Computed values

According to r2SCAN, RhCuGa2 (Cmme) has a ρλ along the worst axis of 78.7 ×10⁻¹⁶ Ω m².

At the r2SCAN level, SrSn4 (Imma, orthorhombic) shows a ρλ along the worst axis of 29.2 ×10⁻¹⁶ Ω m².

According to r2SCAN, Fe5B2 (Cmmm, orthorhombic) has a ρλ along the worst axis of 17.7 ×10⁻¹⁶ Ω m² and a transport spin polarisation of 67 %.

According to r2SCAN, V3FeAs4 (Pm, monoclinic) has a ρλ along the worst axis of 118 ×10⁻¹⁶ Ω m².

According to r2SCAN, HfTaRu2 (P4/mmm) has a ρλ along the worst axis of 11.2 ×10⁻¹⁶ Ω m² and a transport spin polarisation of 18 %.

At the r2SCAN level, Cu2AgAu8 (Cmmm, orthorhombic) shows a ρλ along the worst axis of 13.7 ×10⁻¹⁶ Ω m².

According to r2SCAN, Y3Cu2Zn9 (Immm, orthorhombic) has a ρλ along the worst axis of 18.4 ×10⁻¹⁶ Ω m².

According to r2SCAN, LaRhPdGe2 (P4/nmm, tetragonal) has a ρλ along the worst axis of 70.6 ×10⁻¹⁶ Ω m².

According to r2SCAN, Na2ZnGe (Cmcm, orthorhombic) has a ρλ along the worst axis of 606 ×10⁻¹⁶ Ω m².

At the r2SCAN level, Ca6RhPd5 (Cmmm) shows a ρλ along the worst axis of 25.1 ×10⁻¹⁶ Ω m².

According to r2SCAN, CrNi5Pt6 (Immm, orthorhombic) has a ρλ along the worst axis of 7.47 ×10⁻¹⁶ Ω m² and a transport spin polarisation of 1 %.

According to r2SCAN, Y2HfNiCu2Al3 (Amm2, orthorhombic) has a ρλ along the worst axis of 21.0 ×10⁻¹⁶ Ω m².

According to r2SCAN, La2PdAu3Ge4 (P-4m2, tetragonal) has a ρλ along the worst axis of 28.9 ×10⁻¹⁶ Ω m².

At the r2SCAN level, CaRuIrC2 (I-4m2, tetragonal) shows a ρλ along the worst axis of 16.8 ×10⁻¹⁶ Ω m².

At the r2SCAN level, TaCu3Zn2 (P4/mmm, tetragonal) shows a ρλ along the worst axis of 18.3 ×10⁻¹⁶ Ω m².

According to r2SCAN, CaIn2GaSn (Cmcm, orthorhombic) has a ρλ along the worst axis of 18.5 ×10⁻¹⁶ Ω m².

According to r2SCAN, V2WCr2 (Cmcm) has a ρλ along the worst axis of 11.8 ×10⁻¹⁶ Ω m² and a transport spin polarisation of -20 %.

At the r2SCAN level, MnPd6As (P4/mmm) shows a ρλ along the worst axis of 16.0 ×10⁻¹⁶ Ω m² and a transport spin polarisation of 0.0 %.

According to r2SCAN, Yb2Cd(BO3)2 (C2/m, monoclinic) has a ρλ along the worst axis of 154 ×10⁻¹⁶ Ω m².

According to r2SCAN, Sc4Pb2N (I4/mmm, tetragonal) has a ρλ along the worst axis of 34.1 ×10⁻¹⁶ Ω m² and a transport spin polarisation of 26 %.

According to r2SCAN, Ca4ScAg5 (P4/mmm, tetragonal) has a ρλ along the worst axis of 13.3 ×10⁻¹⁶ Ω m².

According to r2SCAN, ZrNbRu2Si2 (Pm, monoclinic) has a ρλ along the worst axis of 51.9 ×10⁻¹⁶ Ω m².

At the r2SCAN level, La2Pt6CuB (R-3m) shows a ρλ along the worst axis of 38.2 ×10⁻¹⁶ Ω m².

At the r2SCAN+rVV10 level, Ba2N2I (C2/c, monoclinic) shows a ρλ along the worst axis of 935 ×10⁻¹⁶ Ω m².